Simulation summary

PET-OMat-S (machine-learned potential) predicts that Y$_{2}$Ni$_{4}$AlSi$_{3}$ (space group P-4m2, #115) has a conventional cell volume (Z = 1) of 151.6 Å³ and a volume per atom of 15.16 Å³.
DFT-PBEsol predicts that BC8 Sn has a volume of the unit cell (16 atoms) of 502.4 Å³.
PET-OMat-S (machine-learned potential) predicts that Zr$_{3}$Pt$_{4}$Si$_{4}$ (space group Immm, #71) has a unit cell volume (22 atoms) of 361.9 Å³.
RPBE predicts that orthorhombic PdSe$_{2}$ (space group Pbca, #61) (remark: it relaxed far from the starting structure) has a conventional cell volume of 436.3 Å³, a number of formula units Z of 4 and a volume per atom of 36.36 Å³.
DFT-PBEsol gives Cd$_{2}$Mg$_{2}$STe$_{3}$ (space group P3m1, #156) a cell volume (8 atoms) of 247.9 Å³.
PET-OMat-S (machine-learned potential) predicts that Zr$_{3}$Rh$_{2}$PdAl$_{3}$ (space group P-62m, #189) has a volume of the unit cell (9 atoms) of 157.8 Å³.
DFT-PBE predicts that VSiCSn (space group Pmm2, #25) (remark: not the ground state) has a unit cell volume (Z = 1) of 67.63 Å³ and a volume per atom of 16.91 Å³.
r2SCAN+U+rVV10 predicts that K3Mn2F7 (space group I4/mmm) has a volume of the unit cell (24 atoms) of 371.5 Å³ and a volume per atom of 15.48 Å³.
r2SCAN+rVV10 predicts that K2CaCrCl6 (space group P-1) has a unit cell volume (Z = 2) of 506.4 Å³ and a volume per atom of 25.32 Å³.
PET-OMat-S (machine-learned potential) predicts that TaNbCN (space group P-6, #174) has a cell volume of 143.6 Å³ and a number of atoms in the cell of 12.
PET-MAD-S 1.6 (machine-learned potential) predicts that GaAlAsSb (space group P3m1) has a unit cell volume of 311.2 Å³ and a number of formula units Z of 3.
EAM (force field) predicts that CoPtPd$_{2}$Ni$_{4}$ (space group P4mm, #99) has a conventional cell volume of 98.60 Å³ and a number of formula units Z of 1.